We ran r2SCAN+rVV10 on Tl2AgUSe4 (space group P2/m, #10) and found that its calculated Eg (direct) is 0.26 eV and its calculated band gap with SOC is 0.07 eV.
We ran r2SCAN+rVV10 on RbKMg2Bi2 (space group P4mm, #99) and found that its E_hull is 3 meV/atom, its cohesive energy Ec is 2.36 eV atom⁻¹, its mass per unit volume is 4.79 g cm⁻³ and its formation energy with SOC is -0.595 eV atom⁻¹.
When beryllium selenide (space group P-3m1, #164) is calculated with r2SCAN+rVV10, the shear modulus is 21.3 GPa, the elastic modulus (E) is 53.5 GPa, the Poisson's ratio ν is 0.26, the mass per unit volume is 3.96 g cm⁻³, the B is 26.8 GPa and the universal anisotropic index is 9.2. Experiment gives BeSe (sphalerite, F-43m) a density of 4.315 g/cm³. Experiment gives BeSe (zincblende, F-43m) a bulk modulus of 92 GPa.
We ran HSE06 hybrid DFT on In2GaTe2Se (space group P-3m1, #164) and found that its volume is 27 Å³/atom.
When Be/Ge(111) is calculated with r2SCAN with HSE06 band edges, the n-type SBH is 0.71 eV and the p-type SBH is -0.05 eV.
When Tl2YUSe4 (space group P2/m, #10) is calculated with r2SCAN+rVV10 shifted to the HSE06 gap, the refractive index n (λ → ∞) is 3.03, the ε∞ is 9.17, the index of refraction n for 589 nm light is 2.53, the long-wavelength birefringence is 0.485, the birefringence (λ = 589 nm) is 0.756 and the absorption threshold for vertical transitions at α = 1 μm⁻¹ is 1.02 eV.
When Cs2KAl3F12 (space group R-3m, #166) is calculated with r2SCAN meta-GGA, the electron Fröhlich coupling constant is 5.20, the electron polaron binding energy Ep is 200 meV, the polaron effective mass m*p (electron) is 2.2 mₑ, the dimensionless Fröhlich hole–phonon coupling constant is 28.4 and the effective LO phonon energy ħω_LO is 36 meV.
When Cs4Sn4BrCl11 (space group Pm) is calculated with DFT (PBEsol), the direction-averaged optical dielectric constant is 3.840 and the n∞ (orientational average) is 1.960.
When AgHg2GaTe4 (space group I-42m) is calculated with optPBE-vdW, the formation energy is -0.2 eV atom⁻¹.
We ran r2SCAN+D3(BJ) on Na2RaSnSe4 (space group I-42m, #121) and found that its volume is 30 Å³/atom.
We ran PET-OMat-S (machine-learned potential) on YScAu2Ge2 (space group P3m1, #156) (biaxial ε∥ = +0.8%, (0001) plane) and found that its volume is 20 Å³/atom.
When ZnIn2VO6 (space group P1) (at 600 K) is calculated with r2SCAN+U, the wavenumber below which modes carry 50% of the heat in a polycrystal with 100 nm grains is 65 cm-1 and the wavenumber below which modes carry 90% of the heat in a polycrystal with 100 nm grains is 198 cm-1.
We ran PBE0 on silicon on the aluminum site neighboring silicon on the aluminum site in θ-alumina and found that its binding energy (isolated defects minus complex) for Si_Al¹⁺ + Si_Al¹⁺ → (Si_Al–Si_Al)²⁺ is -0.41 eV, its binding energy (isolated defects minus complex) for Si_Al¹⁻ + Si_Al¹⁺ → (Si_Al–Si_Al)⁰ is 1.41 eV and its binding energy (isolated defects minus complex) for Si_Al¹⁻ + Si_Al¹⁻ → (Si_Al–Si_Al)²⁻ is 1.27 eV.
When trigonal MgBr2(0001) covered by trigonal CaI2(0001) is calculated with r2SCAN+rVV10, the work per unit area to separate the interface into two free surfaces is 0.150 J/m2, the closest atomic contact across the interface is 3.80 angstrom and the interface dipole (ID) is 0.0432 eV.
When Tl2MnF4 (space group I4/mmm, #139) is calculated with r2SCAN+U, the density-of-states mass of conduction electrons is 1.0 mₑ, the effective conduction band density of states (300 K) is 2.5e+19 cm^-3, the energy separation to the next conduction band of the same spin is 0.10 eV, the effective mass (holes) is 21 mₑ, the mh* (DOS) is 21 mₑ and the VB effective density of states at 300 K is 2.5e+21 cm^-3.
We ran r2SCAN+rVV10 on Cs3Tb3NpS8 (space group R-3m, #166) and found that its abs(ms) on Np (SOC, no 4f moments) is 2.81 Bohr magnetons.
When Ti4Fe3Pt (space group P4/mmm) is calculated with r2SCAN meta-GGA, the density of states at the Fermi level with spin-orbit coupling is 0.56 per eV per atom and the spin-orbit-corrected cohesive energy E_coh is 5.12 eV atom⁻¹.
When Ti2Cu2Be15 (space group R-3m, #166) is calculated with r2SCAN meta-GGA, the volume is 9 Å³/atom.
We ran HSE06 hybrid DFT on silicon on the zirconium site neighboring magnesium on the zirconium site in monoclinic zirconia and found that its binding energy (isolated defects minus complex) for EF at midgap is 0.57 eV.
When YbIn2P2 (space group R-3m) is calculated with r2SCAN meta-GGA, the mean Bader effective charge QB of Yb is 1.47 e, the mean Bader effective charge QB of In is 0.65 e and the mean Bader effective charge QB of P is -1.39 e.
When AgZn2WO6 (space group C2/m, #12) is calculated with r2SCAN meta-GGA, the formation energy is -1.6 eV atom⁻¹.
When HfCu7Al5 (space group Imm2) is calculated with r2SCAN meta-GGA, the density of states at the Fermi level with spin-orbit coupling is 0.26 per eV per atom and the spin-orbit-corrected cohesive energy E_coh is 4.24 eV atom⁻¹.
We ran r2SCAN+rVV10 on Sr4GaBi4 (space group P4_2/nmc, #137) and found that its Vzz(Sr) is -1.62 ×10²¹ V/m², its asymmetry parameter η of the Sr EFG tensor is 0.55, its absolute value of the nuclear quadrupole coupling constant of strontium is 11.9 MHz, its highest Sr NQR frequency is 1.94 MHz, its Vzz(Ga) is 0.54 ×10²¹ V/m² and its asymmetry parameter η of the Ga EFG tensor is 0.00.
When SrLaNiRuO6 (space group Pc, #7) is calculated with r2SCAN+U, the hole effective mass perpendicular to the ab plane is 3.4 mₑ, the mh* (∥ a) is 21 mₑ and the hole eff. mass (b direction) is 33 mₑ.